LiNiN (#26) / r2SCAN meta-GGA / unit cell volume: 76.44 Å³ / number of atoms in the cell: 6